{"compound": "HgZnSe2", "space_group": "Pna2_1, #33", "method": "HSE06 + spin-orbit coupling", "undoped carriers of each sign (600 K) [per cm³]": 9e+14, "undoped carriers of each sign (900 K) [per cm³]": 4.2e+16}
{"compound": "Zr2InC MAX phase", "space_group": "P6_3/mmc, #194", "method": "HSE06 + spin-orbit coupling", "undoped carriers of each sign (300 K) [per cm³]": 8.1e+21, "undoped carriers of each sign (600 K) [per cm³]": 8.1e+21, "undoped carriers of each sign (900 K) [per cm³]": 8.2e+21}
{"compound": "NaCl-type yttrium monoarsenide", "method": "r²SCAN + spin-orbit coupling", "remark": "The undoped crystal's own electrons and holes change the coefficient by 10 μV/K or more up to 10²⁰ per cm³ at 300 K, up to 10²⁰ at 600 K and up to 10²¹ at 900 K, and the second set's often at heavier doping and lower temperature too. Those values, of which some even have their sign reversed, hang on the overlap, and on giving electrons and holes the same relaxation time. r2SCAN can close a real gap. HSE06 gives these bands no gap", "undoped carriers of each sign (300 K) [per cm³]": 2.5e+20, "undoped carriers of each sign (600 K) [per cm³]": 2.7e+20, "undoped carriers of each sign (900 K) [per cm³]": 3e+20}
{"compound": "NiHg4", "space_group": "Im-3m", "method": "r²SCAN + spin-orbit coupling", "remark": "The undoped crystal's own electrons and holes change the coefficient by 10 μV/K or more up to 10²¹ per cm³ at 300 K, up to 10²¹ at 600 K and up to 10²¹ at 900 K, and the second set's often at heavier doping and lower temperature too. Those values hang on the overlap, and on giving electrons and holes the same relaxation time", "undoped carriers of each sign (300 K) [per cm³]": 1.3e+21, "undoped carriers of each sign (600 K) [per cm³]": 1.3e+21, "undoped carriers of each sign (900 K) [per cm³]": 1.4e+21}
{"compound": "CoSi3P3", "space_group": "P21", "method": "r²SCAN + spin-orbit coupling", "remark": "The undoped crystal's own electrons and holes change the coefficient by 10 μV/K or more up to 10¹⁸ per cm³ at 900 K, and the second set's often at heavier doping and lower temperature too. Those values hang on the gap, and on giving electrons and holes the same relaxation time. r2SCAN usually makes a gap too narrow", "undoped carriers of each sign (900 K) [per cm³]": 7.8e+16}